First-principles data

thortveitite (Sc2Si2O7), N-for-O substitution (N_O), 4i position, fractional coordinates 0.39, 0, 0.72 | r²SCAN with HSE06 band edges (remark: further charges may be stable) | E(0/-) - E_VBM 2.96 eV | E_CBM - E(0/-) 3.43 eV
Ca3 Mg1 O4 (Cmmm, no. 65), vacancy on the Mg sublattice (V_Mg) | r²SCAN with HSE06 band edges | E(-/2-) - E_VBM 1.33 eV | E_CBM - E(-/2-) 4.28 eV
stibioclaudetite (SbAsO3), N-for-O substitution (N_O), on the 4e position, fractional coordinates 0.35, 0.64, 0.45 | HSE06 | E(3+/2+) - E_VBM 0.52 eV | E_CBM - E(3+/2+) 3.98 eV | E(2+/+) - E_VBM 0.61 eV | E_CBM - E(2+/+) 3.89 eV | E(+/0) - E_VBM 0.67 eV | E_CBM - E(+/0) 3.83 eV
cubic perovskite BaZrO3, Ba-on-Zr antisite defect (Ba_Zr) | r²SCAN with HSE06 band edges (remark: further charges may be stable) | E(0/2-) - E_VBM 1.44 eV | E_CBM - E(0/2-) 3.25 eV
CaZn2As2 (P-3m1), Zn on Ca's site | r²SCAN with HSE06 band edges | E(0/-) - E_VBM 0.88 eV | E_CBM - E(0/-) 0.40 eV
2H-WS2, Li interstitial (Li_i) | HSE06 | E(+/0) - E_VBM 1.51 eV | E_CBM - E(+/0) 0.08 eV
O8 Pb2 Ti3 (C2/m, no. 12), Nb-for-Ti substitution (Nb_Ti), Wyckoff position 4h (0, 0.26, 0.5) | DD-RSH-CAM (remark: further charges may be stable) | E(+/0) - E_VBM 2.70 eV
O3 Sb2 (Pccn, no. 56), F-for-O substitution (F_O), multiplicity 4, Wyckoff letter c, fractional position 0.25, 0.25, 0.02 | HSE06 | E(+/-) - E_VBM 2.58 eV | E_CBM - E(+/-) 0.62 eV
SrCaNF (R3m), Li on Ca's site | HSE06 (remark: further charges may be stable) | E(0/-) - E_VBM 0.63 eV | E_CBM - E(0/-) 2.22 eV
monoclinic HfO2, Sr-Ti pair (Sr_Hf–Ti_Hf) | HSE06 (remark: the host may rearrange around Sr_Hf–Ti_Hf(0)) | E(0/2-) - E_VBM 1.39 eV | E_CBM - E(0/2-) 4.30 eV
AgAuCl4 (C2/c), Cl vacancy, site 8f at 0.14 0.32 0.65 | DD-RSH-CAM (remark: further charges may be stable) | E(+/0) - E_VBM 0.39 eV | E_CBM - E(+/0) 2.50 eV | E(0/-) - E_VBM 2.50 eV | E_CBM - E(0/-) 0.39 eV
Au1 In1 Zr1 (F-43m, no. 216), H interstitial (H_i) | DD-RSH-CAM (remark: further charges may be stable) | E(+/-) - E_VBM 0.44 eV | E_CBM - E(+/-) 0.05 eV